DFT results

Ga3S4 (P-43m) was studied in r2SCAN+rVV10, where its volumetric mass density equals 3.64 g/cc, its formation energy with respect to competing phases equals 176 meV per atom, its cohesive energy of the solid equals 3.69 eV per atom and its DOS at the Fermi level equals 0.37 per eV per atom.